## PbCu₆O₂(SeO₃)₂Cl₅ (space group C2/m)
r²SCAN+rVV10 shifted to the HSE06 gap results
computed blueshift of the absorption onset from the bandgap: 0.07 eV
lowest photon energy with direct absorption coefficient α_dir ≥ 10 μm⁻¹: 3.10 eV
absorption coefficient at 589 nm from direct transitions: 0.00 per μm
η_max of an ideal 0.5 μm thick solar cell (direct transitions only): 12.6 %

## SrMgPt (space group Pnma)
DFT (r2SCAN) results
bulk modulus K: 56 GPa